Computed values

LaCo [R-3m]; r2SCAN+rVV10; abs. cross section per particle volume (small sphere in water, 400–700 nm): 14 μm²/μm³; abs. cross section per particle volume (small sphere in water, 700–1350 nm): 4.7 μm²/μm³
Zr4RuCu [Cmmm]; r2SCAN meta-GGA; abs. cross section per particle volume (small sphere in water, 400–700 nm): 13 μm²/μm³; abs. cross section per particle volume (small sphere in water, 700–1350 nm): 3.8 μm²/μm³
Ca2NiIr3As4 [P-4m2]; r2SCAN meta-GGA; abs. cross section per particle volume (small sphere in water, 400–700 nm): 24 μm²/μm³; abs. cross section per particle volume (small sphere in water, 700–1350 nm): 6.6 μm²/μm³
Mg5TiIr6 [Immm]; r2SCAN meta-GGA; abs. cross section per particle volume (small sphere in water, 400–700 nm): 17 μm²/μm³; abs. cross section per particle volume (small sphere in water, 700–1350 nm): 6.7 μm²/μm³
SrLaPd [Cmcm]; r2SCAN+rVV10; abs. cross section per particle volume (small sphere in water, 400–700 nm): 32 μm²/μm³; abs. cross section per particle volume (small sphere in water, 700–1350 nm): 7.9 μm²/μm³
hexagonal Ag1 Ba1 Zn1 [P-6m2]; r2SCAN meta-GGA; abs. cross section per particle volume (small sphere in water, 400–700 nm): 35 μm²/μm³; abs. cross section per particle volume (small sphere in water, 700–1350 nm): 6.3 μm²/μm³
orthorhombic Ca3 Rh1 Sn1 [Fmmm]; r2SCAN meta-GGA; abs. cross section per particle volume (small sphere in water, 400–700 nm): 22 μm²/μm³; abs. cross section per particle volume (small sphere in water, 700–1350 nm): 4.9 μm²/μm³
Nb4RhPt3 [P4/mmm]; r2SCAN meta-GGA; abs. cross section per particle volume (small sphere in water, 400–700 nm): 12 μm²/μm³; abs. cross section per particle volume (small sphere in water, 700–1350 nm): 4.1 μm²/μm³
hexagonal Ca2 Y1 Zn6 [P6/mmm]; r2SCAN meta-GGA; abs. cross section per particle volume (small sphere in water, 400–700 nm): 41 μm²/μm³; abs. cross section per particle volume (small sphere in water, 700–1350 nm): 4.1 μm²/μm³
tetragonal Cu1 Ga2 Pt9 [P4/mmm]; r2SCAN meta-GGA; abs. cross section per particle volume (small sphere in water, 400–700 nm): 12 μm²/μm³; abs. cross section per particle volume (small sphere in water, 700–1350 nm): 4.6 μm²/μm³
Ta4ZnSi [I422]; r2SCAN meta-GGA; abs. cross section per particle volume (small sphere in water, 400–700 nm): 11 μm²/μm³; abs. cross section per particle volume (small sphere in water, 700–1350 nm): 4.8 μm²/μm³
SrPt2ZnGa2 [P-3m1]; r2SCAN meta-GGA; abs. cross section per particle volume (small sphere in water, 400–700 nm): 25 μm²/μm³; abs. cross section per particle volume (small sphere in water, 700–1350 nm): 2.3 μm²/μm³
V4Cr3Ir [P4/mmm]; r2SCAN meta-GGA; abs. cross section per particle volume (small sphere in water, 400–700 nm): 7.1 μm²/μm³; abs. cross section per particle volume (small sphere in water, 700–1350 nm): 3.8 μm²/μm³
orthorhombic Hf1 N1 Zr2 [Cmc21]; r2SCAN meta-GGA; abs. cross section per particle volume (small sphere in water, 400–700 nm): 16 μm²/μm³; abs. cross section per particle volume (small sphere in water, 700–1350 nm): 5.0 μm²/μm³
Pt3Au [R-3m]; r2SCAN meta-GGA; abs. cross section per particle volume (small sphere in water, 400–700 nm): 14 μm²/μm³; abs. cross section per particle volume (small sphere in water, 700–1350 nm): 2.6 μm²/μm³
La3Mg4Pt4 [Immm]; r2SCAN meta-GGA; abs. cross section per particle volume (small sphere in water, 400–700 nm): 21 μm²/μm³; abs. cross section per particle volume (small sphere in water, 700–1350 nm): 5.2 μm²/μm³
tetragonal Co1 Ir2 Ti3 [P4/mmm]; r2SCAN meta-GGA; abs. cross section per particle volume (small sphere in water, 400–700 nm): 8.6 μm²/μm³; abs. cross section per particle volume (small sphere in water, 700–1350 nm): 4.5 μm²/μm³
tetragonal Se1 Zr2 [P4/nmm]; r2SCAN meta-GGA; abs. cross section per particle volume (small sphere in water, 400–700 nm): 16 μm²/μm³; abs. cross section per particle volume (small sphere in water, 700–1350 nm): 5.5 μm²/μm³
Ta3InC2 [P63/mmc]; r2SCAN meta-GGA; abs. cross section per particle volume (small sphere in water, 400–700 nm): 10 μm²/μm³; abs. cross section per particle volume (small sphere in water, 700–1350 nm): 3.1 μm²/μm³
hexagonal Al1 Ga1 Mg4 Rh2 [P-6m2]; r2SCAN meta-GGA; abs. cross section per particle volume (small sphere in water, 400–700 nm): 22 μm²/μm³; abs. cross section per particle volume (small sphere in water, 700–1350 nm): 7.4 μm²/μm³
CsCl-type ZrRh; r2SCAN meta-GGA; abs. cross section per particle volume (small sphere in water, 400–700 nm): 18 μm²/μm³; abs. cross section per particle volume (small sphere in water, 700–1350 nm): 6.2 μm²/μm³
tetragonal Y2 Zn1 [I4/mmm]; r2SCAN meta-GGA; abs. cross section per particle volume (small sphere in water, 400–700 nm): 20 μm²/μm³; abs. cross section per particle volume (small sphere in water, 700–1350 nm): 6.3 μm²/μm³
orthorhombic Ga3 Y2 Zn1 [Pmm2]; r2SCAN meta-GGA; abs. cross section per particle volume (small sphere in water, 400–700 nm): 16 μm²/μm³; abs. cross section per particle volume (small sphere in water, 700–1350 nm): 7.2 μm²/μm³
MgAg3Ga3 [R-3]; r2SCAN meta-GGA; abs. cross section per particle volume (small sphere in water, 400–700 nm): 10 μm²/μm³; abs. cross section per particle volume (small sphere in water, 700–1350 nm): 6.0 μm²/μm³
orthorhombic Ni1 Rh1 Ru1 V1 [Pmmm]; r2SCAN meta-GGA; abs. cross section per particle volume (small sphere in water, 400–700 nm): 6.4 μm²/μm³; abs. cross section per particle volume (small sphere in water, 700–1350 nm): 2.0 μm²/μm³
tetragonal Ni1 Pt1 Sc1 Zn1 [I-4m2]; r2SCAN meta-GGA; abs. cross section per particle volume (small sphere in water, 400–700 nm): 17 μm²/μm³; abs. cross section per particle volume (small sphere in water, 700–1350 nm): 4.5 μm²/μm³
hexagonal La2 Si3 Zn6 [P-62m]; r2SCAN meta-GGA; abs. cross section per particle volume (small sphere in water, 400–700 nm): 9.3 μm²/μm³; abs. cross section per particle volume (small sphere in water, 700–1350 nm): 2.7 μm²/μm³
orthorhombic Mg2 Sc1 Zr4 [Cmmm]; r2SCAN meta-GGA; abs. cross section per particle volume (small sphere in water, 400–700 nm): 16 μm²/μm³; abs. cross section per particle volume (small sphere in water, 700–1350 nm): 4.2 μm²/μm³
tetragonal Ir1 Pt1 Rh1 [P4/nmm]; r2SCAN meta-GGA; abs. cross section per particle volume (small sphere in water, 400–700 nm): 7.6 μm²/μm³; abs. cross section per particle volume (small sphere in water, 700–1350 nm): 1.5 μm²/μm³
orthorhombic Ba1 S3 Ta1 [Pnma]; r2SCAN meta-GGA; abs. cross section per particle volume (small sphere in water, 400–700 nm): 5.4 μm²/μm³; abs. cross section per particle volume (small sphere in water, 700–1350 nm): 22 μm²/μm³
MgTiCuIn [P4mm]; r2SCAN meta-GGA; abs. cross section per particle volume (small sphere in water, 400–700 nm): 10 μm²/μm³; abs. cross section per particle volume (small sphere in water, 700–1350 nm): 5.2 μm²/μm³
Ca3Ni2Ge4 [C2/m]; r2SCAN meta-GGA; abs. cross section per particle volume (small sphere in water, 400–700 nm): 17 μm²/μm³; abs. cross section per particle volume (small sphere in water, 700–1350 nm): 6.5 μm²/μm³